Computed values

At the r²SCAN+rVV10 with HSE06 band edges level, Vac(Se) in BaSe2 [C2/c, #15] (in the growth that favours it most) shows a defect formation energy at the valence band maximum (q = 0) of 0.81 eV, a defect formation energy at the valence band maximum (q = -1) of 2.15 eV and a defect formation energy at the valence band maximum (q = -2) of 3.18 eV.
According to r²SCAN, RbYbO2 [R-3m] has an effective mass of electrons of 14.00 m₀.
According to r²SCAN+rVV10, a-Ge0.46As0.18Se0.36 (remark: a learned potential made the glass; its conductivities tend to be high) has an amorphous limit of thermal conductivity (Cahill–Pohl) at 300 K of 0.39 W/m-K, a high-temperature limit of the Cahill-Pohl minimum thermal conductivity of 0.40 W/m-K, a longitudinal sound speed cL of 2.98 km s⁻¹ and a transverse speed of sound of 1.69 km s⁻¹.
At the r²SCAN level, P2Pd8Zn3 (110) [Cmmm, #65] (13.0 Å film) shows an electronic DOS in a window of about ±0.2 eV centered on the Fermi energy of 0.286 states/eV per atom.
According to r²SCAN+U, MgNiO6Pu [C2/c, #15] has an E_hull of 90 meV atom⁻¹, a calculated density of 6.91 g cm⁻³ and an E_form (SOC) of -2.175 eV per atom.
According to r²SCAN+rVV10, OSbSe [C2, #5] (at 600 K) has a lattice thermal conductivity along the a axis of 1.0 W/m-K, a lattice thermal conductivity along [010] of 1.5 W/m-K and a lattice thermal conductivity along the c axis of 0.62 W/m-K.
At the HSE level, AgMo [R-3m, #166] (remark: doubtful: it includes the strain energy of another functional's geometry) shows an E_form of 0.6 eV per atom.
At the r²SCAN level, CaO6SrTi2 (210) [Pmc21, #26] (O-terminated, with O and O beneath) shows a surface energy of 1.3 J m-2.
At the r²SCAN+rVV10 level, the (001) surface of InTe5 [Cm] (ending in Te over Te, Te and Te and, on the other side, ending in Te over In, Te and Te) shows a mean surface excess energy per unit area of 0.33 J m-2 and a mean tensile surface stress τ (in-plane average) of 0.8 N/m.
According to PET-MAD-S 1.6 (machine-learned potential), Al4GeHfO10 [Amm2, #38] (at 2.5 GPa) has a mean atomic volume of 10 Å3/atom.
At the r²SCANh level, O7Sm2Zr2 [Fd-3m, #227] (remark: 4f moments left out) shows a magnetization M of 0.0 μB/atom.
At the r²SCAN+rVV10 level, C16H12I2N4O2 [P-1] shows a shortest C–I distance of 2.10 Å.